Calculated properties

We ran DFT (r2SCAN) on Fe2Ta2Y [I4/mmm] and found that its cell volume V (Z = 2) is 179.1 Å³.
We ran DFT-PBE on InFe2Lu2 [P4/mbm] and found that its volume of the conventional unit cell (10 atoms) is 196.9 Å³.
We ran r²SCAN+D3(BJ) on ZnSn2O3 [P21/m] and found that its cell volume (Z = 2) is 204.7 Å³.
When Pb2SnCdSe4 [Pm] is calculated with DFT (r2SCAN), the cell volume (8 atoms) is 255.0 Å³.